First-principles data

- KMgP in P4/nmm, #129: QSGW with the vertex vertex-corrected QSGW band gap 2.98 eV, smallest direct gap in vertex-corrected quasiparticle self-consistent GW 3.02 eV
- Ag₂HgGeTe₂Se₂ in C2, #5: QSGW with the vertex vertex-corrected QSGW band gap 0.55 eV, smallest direct gap in vertex-corrected quasiparticle self-consistent GW 0.55 eV
- cesium nitrate in R3m, #160: QSGW with the vertex vertex-corrected QSGW band gap 7.99 eV, smallest direct gap in vertex-corrected quasiparticle self-consistent GW 7.99 eV